Crystal & Symmetry & Functional & Constant-pressure heat capacity Cp at room temperature computed with the r2SCAN functional [J/(mol K)] & measured \\
\hline
Li4AgF5 & R-3m, #166 & r²SCAN, quasi-harmonic to first order, at constant pressure, with the electrons' part, if any & 226 & - \\
LiAlSe2 & I-42d, #122 & r²SCAN+rVV10, quasi-harmonic to first order, at constant pressure, with the electrons' part, if any & 88.8 & - \\
MnPt7 & Fm-3m & r²SCAN, quasi-harmonic to first order, at constant pressure, with the electrons' part, if any & 204.0 & - \\
base-centered orthorhombic (BCO) TiNi & - & r²SCAN, quasi-harmonic to first order, at constant pressure, with the electrons' part, if any & 47.8 & TiNi (phase not stated): heat capacity = 48.2 J/(mol K) (approximate value) \\
TiTaCoNi & F-43m, #216 & r²SCAN, quasi-harmonic to first order, at constant pressure, with the electrons' part, if any & 97.2 & - \\
Y3InN2 & P63/mmc & r²SCAN, quasi-harmonic to first order, at constant pressure, with the electrons' part, if any & 135.0 & - \\
rock-salt ScN & - & r²SCAN, quasi-harmonic to first order, at constant pressure, with the electrons' part, if any & 38.2 & heat capacity = 37 J/(mol K) \\
ordered Hg0.5Zn0.5Te & P-4m2, #115 & r²SCAN+rVV10, quasi-harmonic to first order, at constant pressure, with the electrons' part, if any & 48.8 & - \\
Co7Ni2 & Cmcm, #63 & r²SCAN, quasi-harmonic to first order, at constant pressure, with the electrons' part, if any & 216.0 & - \\
ordered Hf0.5Zr0.5Ru & Fm-3m, #225 & r²SCAN, quasi-harmonic to first order, at constant pressure, with the electrons' part, if any & 48.0 & - \\
MAX-phase Zr2InN & - & r²SCAN, quasi-harmonic to first order, at constant pressure, with the electrons' part, if any & 90.0 & - \\
Sc2InAl2 & P4/mbm & r²SCAN, quasi-harmonic to first order, at constant pressure, with the electrons' part, if any & 118.5 & - \\
EuCuIn4 & Cmcm, #63 & r²SCAN, quasi-harmonic to first order, at constant pressure, with the electrons' part, if any & 153.6 & - \\
ZrZnGa2 & P4/mmm, #123 & r²SCAN, quasi-harmonic to first order, at constant pressure, with the electrons' part, if any & 97.6 & - \\
MgNi & Pm-3m, #221 & r²SCAN, quasi-harmonic to first order, at constant pressure, with the electrons' part, if any & 46.8 & - \\
Hf2PbC MAX phase & - & r²SCAN, quasi-harmonic to first order, at constant pressure, with the electrons' part, if any & 88.8 & - \\